## InTiS2 in P3m1
r2SCAN+rVV10 results
free-carrier plasma frequency: 4.35 eV
root mean square (RMS) electron velocity on the Fermi surface: 5.32 ×10⁵ m/s
ρ·λ: 15.4 ×10⁻¹⁶ Ω m²
ħω_p,min: 1.88 eV
maximum plasma energy ħω_p: 5.16 eV
product of resistivity and electron mean free path along the most favourable axis: 11.2 ×10⁻¹⁶ Ω m²